| crystal | space group | system | theory | remark | result |
|---|---|---|---|---|---|
| Rh$_4$GeAs$_3$ | Pm | - | r2SCAN meta-GGA | - | D$_{calc}$ 9.53 g/cm3; energy relative to competing phases 7 meV per atom; cohesive energy 4.84 eV/atom; Fermi-level density of states 0.40 per eV per atom |
| Ag$_2$HgSiTeSe$_3$ | Cm | - | HSE06 + spin-orbit coupling | - | thermoelectric power of the undoped crystal at 600 K with density-of-states scattering -653 uV/K; thermoelectric power of the undoped crystal at 900 K with density-of-states scattering -423 uV/K |
| K$_2$Ge$_2$Se$_5$ | P2$_1$/m | - | r²SCAN+rVV10 | - | splitting of the top two valence bands 0.00 eV |
| NaLiP$_2$O$_6$ | C2/c | - | r²SCAN shifted to the HSE06 gap | - | refractive index n (λ → ∞) 1.56; electronic dielectric constant 2.42; real refractive index (589 nm) 1.57; birefringence in the long-wavelength limit 0.022; double refraction for 589 nm light 0.022; ν$_d$ 85 |
| ScPt$_2$ZnGa$_2$ | P$\bar{3}$m1 | - | r2SCAN meta-GGA | - | average Bader charge of Sc 1.66 e; average Bader charge of Pt -1.46 e; average Bader charge of Zn 0.43 e; average Bader charge of Ga 0.42 e |
| TiVC$_2$ | Fd$\bar{3}$m | - | r2SCAN meta-GGA | - | spread of the SC gap Δ(k) over the FS (r2SCAN, incl. any SOC correction) 61 %; defect-free London length λ$_L$ 59 nm; r2SCAN superconducting coherence length in the clean limit, including any spin-orbit correction 79 nm; r2SCAN λ⟨ω²⟩ with spin-orbit correction where applied 1251 meV²; r2SCAN logarithmically averaged phonon energy ħω_log, with the spin-orbit coupling correction if any 36.6 meV |
| LaIn$_3$Cl$_6$ | P2$_1$/c | - | r²SCAN+rVV10 | - | Cl 3p PDOS per atom integrated over occupied states 5.4; VBM-referenced center of mass of the occupied Cl 3p partial DOS -2.68 eV |
| Cu$_2$CdSnTe$_4$ | I$\bar{4}$2m | neutral point defect V$_{\mathrm{Sn}}$, tin-rich environment | r²SCAN+rVV10 | - | energy of formation with atoms fixed at their unrelaxed positions 2.75 eV |
| Ga8As7P | F-43m | As on P's site, in the growth that favours it most | r²SCAN with HSE06 band edges | - | formation energy with the Fermi level at midgap -0.09 eV |
| HI$_3$O$_8$ | P2$_1$/c | - | r²SCAN+rVV10 | - | modulus of rigidity (G) 22.7 GPa; Young's modulus of elasticity 55.5 GPa; Poisson's ratio (μ) 0.22; D$_{calc}$ 5.29 g/cm3; bulk modulus 31.9 GPa; universal anisotropic index 0.54 |
| Sr$_2$PbMnCl$_8$ | P2/m | - | r²SCAN+U+rVV10 | - | shortest Mn–Cl bond length 2.56 Å; shortest Pb–Cl bond length 2.84 Å; shortest Sr–Cl bond length 2.86 Å |
| perovskite YGaO$_3$ | Pnma | - | r2SCAN meta-GGA | - | average phonon frequency of the Y atoms 187 cm⁻¹; average phonon frequency of the Ga atoms 239 cm⁻¹; average phonon frequency of the O atoms 434 cm⁻¹ |
| NiV$_2$Te$_5$ | Cmcm | - | r²SCAN+rVV10 | - | N(E$_F$) 0.68 per eV per atom |
| Ca2SnGe2 | P4/mbm | - | r2SCAN meta-GGA | - | superconducting energy gap 0.23 meV; relative spread of the superconducting gap 48 %; superconducting London penetration depth 59 nm; coherence length ξ 390 nm; electronic specific heat coefficient γ including electron-phonon enhancement 7.0 mJ/(K² mol of formula units); N_↑(E$_F$) + N_↓(E$_F$) 0.38 per eV per atom |
| Cu$_2$AgAu | P4/mmm | - | r2SCAN meta-GGA | - | formation energy 0.01 eV/atom |
| MgCoGaO4 | P4122 | - | HSE06 hybrid DFT | - | theoretical smallest direct gap 4.13 eV; theoretical band-gap energy (incl. SOC) 4.08 eV |
| beta-uranous-uranic oxide | - | - | HSE06 hybrid DFT | - | theoretical smallest direct gap 2.86 eV |
| MoO3-II | P21/m | O 1s core level, reference: IrO2, in space group 136 | r2SCAN meta-GGA | - | E$_B$ measured from E$_{VBM}$ 528.31 eV; chemical shift of the core level -1.69 eV; initial-state component of the XPS chemical shift -2.73 eV; final-state part of the XPS binding energy shift 1.04 eV |
| CaPbC$_4$N$_4$S$_4$ | C2 | - | vdW-DF-cx | - | theoretical band gap 2.79 eV |
| SrSn$_3$Te$_4$ | R$\bar{3}$m | - | HSE06 hybrid DFT | - | theoretical smallest direct gap 0.77 eV; theoretical band-gap energy (incl. SOC) 0.58 eV |
| Cu2GeTe3 | Cm | - | HSE06 hybrid DFT | - | density of states within about 0.4 eV of the Fermi energy 0.265 states/eV per atom |
| Ba2LaTaO6 | R-3 | +1.2% biaxial strain in the (10-10) plane | r2SCAN meta-GGA | - | softest optical mode frequency at q = 0 (negative if unstable) 59.80 cm⁻¹ |
| (10$\bar{1}$0) Zr$_4$SiC$_3$ surface | P6$_3$/mmc | - | r2SCAN meta-GGA | - | workfunction 3.28 eV |
| La$_2$PdZn | Amm2 | - | DFT (PBEsol) | doubtful | electron-phonon resistivity at 300 K 179.1 uOhm cm |